First-principles data

r2SCAN gives thiospinel CuTi2S4 (Fd-3m) a magnetic moment of 0.11 μB/atom.
r2SCAN+rVV10 gives KOH·4H2O (Amm2) a magnetic moment of 0.00 μB/atom.
r2SCAN gives In2Ni (R-3m) a magnetic moment of 0.00 μB/atom.
PBE predicts that BH3MnO4 (P21) has a magnetic moment of 0.00 μB/atom.
r2SCAN+U gives V2O3(OH) (P21/m) a magnetic moment of 0.43 μB/atom.
r2SCAN gives Au3EuRb (Imm2) a magnetic moment of 1.45 μB/atom.
r2SCAN predicts that CaHf(BO3)2 (P63/m) has a magnetic moment of 0.00 μB/atom.
r2SCAN predicts that Eu2Ir2Si (C2/c) has a magnetic moment of 2.76 μB/atom.
r2SCAN+rVV10 gives Cr2GaN MAX phase a magnetic moment of 0.00 μB/atom.
r2SCAN gives Zr2Ni2In (P42/mnm) a magnetic moment of 0.00 μB/atom.
r2SCAN predicts that AsAu2CaGa (I4mm) has a magnetic moment of 0.00 μB/atom.
r2SCAN predicts that Fe2Tl (Cmmm) (remark: not the ground state) has a magnetic moment of 0.00 μB/atom.
r2SCAN gives LuNiP (P-6m2) a magnetic moment of 0.00 μB/atom.
r2SCAN gives O3YbZr (Pnma) a magnetic moment of 0.00 μB/atom.
r2SCAN+rVV10 predicts that Cs3Ni2I7 (Pmm2) has a magnetic moment of 0.00 μB/atom.
r2SCAN gives CuKSi2 (Ama2) a magnetic moment of 0.00 μB/atom.
PBE predicts that B2CoO6Y (R-3) has a magnetic moment of 0.00 μB/atom.
r2SCAN predicts that LiSn2Sb2Te (R-3m) has a magnetic moment of 0.00 μB/atom.
r2SCAN+U predicts that LiMnCl3 (R-3) has a magnetic moment of 0.00 μB/atom.
r2SCAN gives O6Pb2SiTe (Pmc21) a magnetic moment of 0.00 μB/atom.
HSE06 gives H3Na2Pt (P4/mmm) a magnetic moment of 0.00 μB/atom.
r2SCAN gives AlMn4Mo3 (R-3m) a magnetic moment of 1.02 μB/atom.
r2SCAN gives EuNaO6W2 (Imm2) a magnetic moment of 0.68 μB/atom.
HSE06+D3 gives ordered CuI0.75Br0.25 (P-43m) a magnetic moment of 0.00 μB/atom.